DFT results

PBEsol+DMFT at 600 K run on Ru2Ca7O12 (space group R32, #155), double counting: following, bands: pbesol, kelvin: 600 finished: magnetic-ion contribution to the states at the poorer edge of the DMFT gap (0 if there is no gap or a wide band sets it) = 49 %
r2SCAN run on Au2LaSi2 (space group I4/mmm, #139) finished: √⟨u²⟩ per Cartesian component for La at 298 K = 0.078 Å, √⟨u²⟩ per Cartesian component for Au at 298 K = 0.101 Å, √⟨u²⟩ per Cartesian component for Si at 298 K = 0.085 Å
r2SCAN with spin–orbit coupling run on Ca4SbPO (space group I4mm, #107), hole carriers finished: (PF/τ)_max (300 K) = 5.7 ×10¹⁰ W/(m K² s), (PF/τ)_max (600 K) = 19 ×10¹⁰ W/(m K² s), (PF/τ)_max (900 K) = 35 ×10¹⁰ W/(m K² s)
r2SCAN+rVV10 with HSE06 band edges run on Sr3BiN (110) (Pm-3m)/AlSb (110) (F-43m) interface finished: conduction-band edge of Sr3BiN above that of AlSb = -0.21 eV